First-principles data

AlFeCoO4 [P4_122] by r²SCAN+U -> CV,m at 50 K 9.8 J/(mol K), CV,m at 100 K 37.8 J/(mol K), CV,m at 200 K 94.5 J/(mol K), CV,m at 298 K 126.7 J/(mol K), CV,m at 600 K 160.3 J/(mol K), CV,m at 1000 K 169.4 J/(mol K)
GaIrNiMn [I-4m2] by r2SCAN -> convex hull distance ΔE_hull 0.0 meV/atom, cohesive energy Ec 4.93 eV per atom, electronic DOS g(EF) 0.20 per eV per atom, bare Sommerfeld coefficient 1.84 mJ/(mol K²), calculated density 12 g cm⁻³, formation energy with SOC -0.463 eV per atom
Cs2CoCl4 [Pnma] by r²SCAN+U+rVV10 -> S_vib at 50 K 72.8 J/(mol K), S_vib at 100 K 151.9 J/(mol K), S_vib at 200 K 254.1 J/(mol K), S_vib at 298 K 319.9 J/(mol K), S_vib at 600 K 438.9 J/(mol K), S_vib at 1000 K 527.1 J/(mol K)
MnTiP [Pnma] by r2SCAN -> convex hull distance ΔE_hull 0.0 meV/atom, cohesive energy Ec 4.83 eV per atom, electronic DOS g(EF) 0.21 per eV per atom, bare Sommerfeld coefficient 1.50 mJ/(mol K²), calculated density 5.73 g cm⁻³
Hf4BaS8 [R-3m] by r²SCAN+rVV10 -> convex hull distance ΔE_hull 12 meV/atom, cohesive energy Ec 6.05 eV per atom, electronic DOS g(EF) 0.32 per eV per atom, bare Sommerfeld coefficient 9.8 mJ/(mol K²), calculated density 5.44 g cm⁻³, formation energy with SOC -1.924 eV per atom
Al4FeLa [P2_1/m] by r2SCAN -> convex hull distance ΔE_hull 97 meV/atom, cohesive energy Ec 4.14 eV per atom, electronic DOS g(EF) 0.38 per eV per atom, bare Sommerfeld coefficient 5.40 mJ/(mol K²), calculated density 4.45 g cm⁻³
Au2AgMg [Pmmn] by r2SCAN -> convex hull distance ΔE_hull 1 meV/atom, cohesive energy Ec 3.22 eV per atom, electronic DOS g(EF) 0.24 per eV per atom, bare Sommerfeld coefficient 2.28 mJ/(mol K²), calculated density 12.61 g cm⁻³, formation energy with SOC -0.365 eV per atom
Ti6TaPt5 [P2/m] by r2SCAN -> convex hull distance ΔE_hull 79 meV/atom, cohesive energy Ec 6.18 eV per atom, electronic DOS g(EF) 0.63 per eV per atom, bare Sommerfeld coefficient 17.9 mJ/(mol K²), calculated density 12.63 g cm⁻³, formation energy with SOC -0.799 eV per atom
Co2LaBGe [I4mm] by PBEsol+DMFT -> γ 8.830 mJ/(mol K²)
NiYGe [Pnma] by first-order quasi-harmonic phonons in HSE06 (with r²SCAN's k-mesh correction) -> HSE06 direction-averaged linear CTE at 300 K 12.1 ppm/°C, mean linear thermal expansion coefficient from 300 to 1000 K calculated with HSE06 12.6 ppm/°C, HSE06 Grüneisen parameter γ at 300 K 1.76, isochoric temperature derivative of pressure at 300 K from the HSE06 hybrid functional 3.97 MPa/K, HSE06 bulk modulus (Reuss average) at 300 K 105.6 GPa, constant-pressure heat capacity Cp at 300 K (HSE06) 73.5 J/(mol K)
antifluorite Ca2Si by r2SCAN -> S_vib at 50 K 6.6 J/(mol K), S_vib at 100 K 28.2 J/(mol K), S_vib at 200 K 67.2 J/(mol K), S_vib at 298 K 94.2 J/(mol K), S_vib at 600 K 144.9 J/(mol K), S_vib at 1000 K 182.7 J/(mol K)
infinite-layer NiLaO2, -3% biaxial strain in the (100) plane, other dimensions held by PBEsol+DMFT -> γ 21.180 mJ/(mol K²)
Sn6Au3Pd [P3m1], -2.4% biaxial strain in the (0001) plane by PBEsol+DMFT -> γ 9.33 mJ/(mol K²)
ordered BaS0.2Se0.8 [Immm] by PET-OMAD-S (machine-learned potential) -> wavenumber of the lowest-lying optical phonon at the Brillouin zone centre (negative if imaginary) 45.95 1/cm, linear CTE α_avg (300 K) 14.64 ppm/°C, Gruneisen gamma at 300 K 1.470, Cp(300 K) 49.82 J/(mol K), third-law entropy at 298.15 K 91.66 J/(mol K)
Ca2RhSn8 [P4/mmm] by r2SCAN -> convex hull distance ΔE_hull 68 meV/atom, cohesive energy Ec 3.59 eV per atom, electronic DOS g(EF) 0.25 per eV per atom, bare Sommerfeld coefficient 6.6 mJ/(mol K²), calculated density 6.81 g cm⁻³, formation energy with SOC -0.341 eV per atom
PuB2H8 [R-3m] by r2SCAN -> S_vib at 50 K 18 J/(mol K), S_vib at 100 K 40 J/(mol K), S_vib at 200 K 85 J/(mol K), S_vib at 298 K 124 J/(mol K), S_vib at 600 K 223 J/(mol K), S_vib at 1000 K 323 J/(mol K)